First-principles data

Ag6In3Al (space group P21/m); DFT (r2SCAN); energy above the ground-state hull 64 meV per atom; cohesive energy (E_coh) 2.80 eV/atom; total DOS at the Fermi energy 0.30 per eV per atom; bare Sommerfeld coefficient 7.1 mJ/(mol K²); mass per unit volume 8.99 g cm⁻³
Y2Pd2Pb (space group P4/mbm); DFT (r2SCAN); energy above the ground-state hull 0.0 meV per atom; cohesive energy (E_coh) 4.75 eV/atom; total DOS at the Fermi energy 0.51 per eV per atom; bare Sommerfeld coefficient 6.00 mJ/(mol K²); mass per unit volume 8.85 g cm⁻³; E_form (SOC) -0.892 eV/atom
Ta₂WNb (space group F4̄3m); DFT (PBEsol); lowest optical-branch frequency at the BZ center (negative for an imaginary mode) 149.1 1/cm; directionally averaged linear coefficient of thermal expansion (CTE) at 300 K 6.036 ppm/°C; overall Grueneisen parameter (T = 300 K) 1.736; C_p(300 K) 99.24 J/(mol K); standard entropy at 298.15 K 144.84 J/(mol K)
Ca₃CuAu₃ (space group C2/m); DFT (r2SCAN); energy above the ground-state hull 41 meV per atom; cohesive energy (E_coh) 3.61 eV/atom; total DOS at the Fermi energy 0.48 per eV per atom; bare Sommerfeld coefficient 7.98 mJ/(mol K²); mass per unit volume 7.90 g cm⁻³; E_form (SOC) -0.698 eV/atom
TiMoFe (space group Imma); PBEsol+DMFT; electronic specific heat coefficient C_el/T 8.643 mJ/(mol K²)
Ti₆MoWCo₄ (space group I4/mmm); PBEsol+DMFT; electronic specific heat coefficient C_el/T 35.09 mJ/(mol K²)
Nb₃Al₂C (space group P4₁32); DFT (r2SCAN); energy above the ground-state hull 0.0 meV per atom; cohesive energy (E_coh) 6.24 eV/atom; total DOS at the Fermi energy 0.29 per eV per atom; bare Sommerfeld coefficient 4.08 mJ/(mol K²); mass per unit volume 6.41 g cm⁻³
BaCuScTe₂Se (space group Cmcm); r2SCAN+rVV10; S_vib(50 K) 37.8 J/(mol K); S_vib(100 K) 102.6 J/(mol K); S_vib(200 K) 192.0 J/(mol K); S_vib(298 K) 249.0 J/(mol K); S_vib(600 K) 352.2 J/(mol K); S_vib(1000 K) 427.8 J/(mol K)
Cd₂SnSiAs₄ (space group I4̄); r2SCAN+rVV10; S_vib(50 K) 46.4 J/(mol K); S_vib(100 K) 114.4 J/(mol K); S_vib(200 K) 219.2 J/(mol K); S_vib(298 K) 290.4 J/(mol K); S_vib(600 K) 424.8 J/(mol K); S_vib(1000 K) 525.6 J/(mol K)
Fe₂AlB₂ (101) surface (space group P4/mbm), 8.8 Å thick layer; PBEsol+DMFT; electronic specific heat coefficient C_el/T 20.715 mJ/(mol K²)
Ba₅AuP (space group P2₁/m); r2SCAN+rVV10; energy above the ground-state hull 34 meV per atom; cohesive energy (E_coh) 3.29 eV/atom; total DOS at the Fermi energy 0.41 per eV per atom; bare Sommerfeld coefficient 6.79 mJ/(mol K²); mass per unit volume 4.44 g cm⁻³; E_form (SOC) -0.648 eV/atom
huntite-type lanthanum ferroborate (LaFe3(BO3)4); r2SCAN+U; S_vib(50 K) 18 J/(mol K); S_vib(100 K) 70 J/(mol K); S_vib(200 K) 196 J/(mol K); S_vib(298 K) 308 J/(mol K); S_vib(600 K) 570 J/(mol K); S_vib(1000 K) 800 J/(mol K)
ZrSn2O6 (space group Cmmm); r2SCAN, harmonic, at constant volume; lattice specific heat at 298 K in the harmonic approximation (r2SCAN) 168.3 J/(mol K)
Ti₆AlSi (space group P6̄m2); DFT (r2SCAN); energy above the ground-state hull 34 meV per atom; cohesive energy (E_coh) 4.93 eV/atom; total DOS at the Fermi energy 0.61 per eV per atom; bare Sommerfeld coefficient 11.60 mJ/(mol K²); mass per unit volume 4.44 g cm⁻³
FeAl6 (space group Cmcm); DFT (r2SCAN); energy above the ground-state hull 6 meV per atom; cohesive energy (E_coh) 3.87 eV/atom; total DOS at the Fermi energy 0.33 per eV per atom; bare Sommerfeld coefficient 5.39 mJ/(mol K²); mass per unit volume 3.52 g cm⁻³ [experimental value: density = 3.407 g/cm³ (X-ray)]
RuPtP (space group F4̄3m); PBEsol+DMFT; electronic specific heat coefficient C_el/T 2.577 mJ/(mol K²)
NiZn13 (space group C2/m); DFT (r2SCAN); energy above the ground-state hull 9 meV per atom; cohesive energy (E_coh) 1.77 eV/atom; total DOS at the Fermi energy 0.19 per eV per atom; bare Sommerfeld coefficient 6.3 mJ/(mol K²); mass per unit volume 7.78 g cm⁻³
FeNi (space group R3̄m); PBEsol+DMFT; electronic specific heat coefficient C_el/T 33.66 mJ/(mol K²)
CuMg6CoO8 (space group P4/mmm); r2SCAN+U; energy above the ground-state hull 27 meV per atom; total DOS at the Fermi energy 0.05 per eV per atom; bare Sommerfeld coefficient 1.8 mJ/(mol K²); mass per unit volume 4.40 g cm⁻³
RhInSb (space group F4̄3m); DFT (r2SCAN); energy above the ground-state hull 46 meV per atom; cohesive energy (E_coh) 3.89 eV/atom; total DOS at the Fermi energy 0.41 per eV per atom; bare Sommerfeld coefficient 2.91 mJ/(mol K²); mass per unit volume 8.81 g cm⁻³; E_form (SOC) -0.424 eV/atom
WPd₂Cu (space group P4/mmm); DFT (r2SCAN); energy above the ground-state hull 60 meV per atom; cohesive energy (E_coh) 5.05 eV/atom; total DOS at the Fermi energy 0.46 per eV per atom; bare Sommerfeld coefficient 4.36 mJ/(mol K²); mass per unit volume 13.5 g cm⁻³; E_form (SOC) -0.023 eV/atom
europic chloride (EuCl3) (space group P2₁/m); r2SCAN+rVV10; S_vib(50 K) 16.4 J/(mol K); S_vib(100 K) 50.8 J/(mol K); S_vib(200 K) 106.4 J/(mol K); S_vib(298 K) 143.6 J/(mol K); S_vib(600 K) 211.6 J/(mol K); S_vib(1000 K) 262.0 J/(mol K) [experimental value: EuCl3 (P63/m): standard entropy = 34.43 cal/(mol K) (298.15 K, cryogenic heat-capacity calorimetry)]
Sc₂FeZn₃ (space group R3̄m); DFT (r2SCAN); energy above the ground-state hull 66 meV per atom; cohesive energy (E_coh) 3.14 eV/atom; total DOS at the Fermi energy 0.63 per eV per atom; bare Sommerfeld coefficient 9.00 mJ/(mol K²); mass per unit volume 5.84 g cm⁻³
ZrNbFe (space group Amm2); DFT (r2SCAN); energy above the ground-state hull 89 meV per atom; cohesive energy (E_coh) 5.61 eV/atom; total DOS at the Fermi energy 0.84 per eV per atom; bare Sommerfeld coefficient 5.91 mJ/(mol K²); mass per unit volume 7.57 g cm⁻³